Simulation summary

With r2SCAN+rVV10, we obtain for orthorhombic technetium(VI) fluoride a conventional cell volume (28 atoms) of 367.1 Å³ and a volume per atom of 13.11 Å³.
Calculations on WMoSSe3 [Pm, #6] with rev-vdW-DF2 yield a conventional cell volume of 119.6 Å³ and a number of formula units Z of 1.
With r2SCAN+D3(BJ), we obtain for SiO2 (silicon(IV) oxide) [P6322, #182] a conventional cell volume of 185.7 Å³ and a number of atoms in the cell of 12.
With rev-vdW-DF2, we obtain for In2TeSe [P-3m1, #164] a conventional cell volume of 265.3 Å³, a number of formula units Z of 2 and a volume per atom of 33.16 Å³.